Ba2TiRuO6 (space group P4/mmm) | DFT (r2SCAN) (remark: doubtful) | cell volume V 128.1 Å³ | number of atoms in the cell 10 | volume per atom 12.81 Å³
Nb3ZrO8 (space group Cmmm) | DFT (r2SCAN) | unit cell volume 250.5 Å³ | number of atoms in the cell 24
perovskite CrInO3 | DFT (PBEsol) (remark: not the ground state) | conventional cell volume (20 atoms) 208.3 Å³
Hg3I3N (space group Pm) | hybrid DFT (HSE06) | volume of the unit cell 223.6 Å³ | number of formula units Z 1
A15 PbV3 | DFT (PBEsol) | unit cell volume 121.8 Å³ | number of formula units Z 2
Tl2HfBr6 (space group P21/c) | r2SCAN+rVV10 | cell volume (18 atoms) 570.4 Å³ | volume per atom 31.69 Å³
ruthenium tungsten silicide Ru2WSi (space group P4/mmm) | DFT (r2SCAN) | unit cell volume (Z = 1) 53.84 Å³
Nb-W-Ru-Cu compound NbWRuCu5 (space group Pmm2) | DFT (PBEsol) | cell volume V 105.0 Å³ | number of formula units Z 1
Y-Ti-Al compound Y2TiAl9 (space group P-3m1) | PET-OMAD-S (machine-learned potential) | unit cell volume 212.2 Å³ | number of formula units Z 1 | volume per atom 17.68 Å³
GeO8Si2Sn (space group P3) | rigid-ion Morse (force field) | unit cell volume 239.0 Å³ | number of formula units Z 1 | volume per atom 19.92 Å³
GeSb2Se2Te2 (space group R3m) | rev-vdW-DF2 | unit cell volume (hexagonal axes, 21 atoms) 598.3 Å³
HfSnO4 (space group Cmmm) | hybrid DFT (HSE06) | volume of the conventional unit cell (12 atoms) 147.9 Å³ | volume per atom 12.33 Å³